{"compound": "rhombohedral GeBiSbTe4", "space_group": "R3m", "system": "isolated sheet, number of layers: 1", "method": "rev-vdW-DF2", "cleavage energy [J/m2]": 0.4}
{"compound": "tetragonal NiLaBN", "space_group": "P4/nmm", "method": "GGA-PBEsol", "density of states within about 0.2 eV of the Fermi level [states/eV per atom]": 0.427}